Simulation summary

Calculations on ordered Sr0.5Ba0.5O2 in C2/m with HSE06 hybrid DFT yield a theoretical VBM–CBM gap of 4.1 eV. Calculations on lithium strontium orthosilicate (Li2SrSiO4) in P3121 with HSE06 hybrid DFT yield a theoretical VBM–CBM gap of 6.5 eV. Calculations on alpha-cristobalite SiO2 in P41212 with GW (G0W0@r2SCAN) yield a theoretical VBM–CBM gap of 9.6 eV. Experiment gives SiO2 (phase not stated) a band gap of 8.8 eV. With HSE06 hybrid DFT, we obtain for Nb3Ru in Pm-3n a theoretical VBM–CBM gap of 0.0 eV.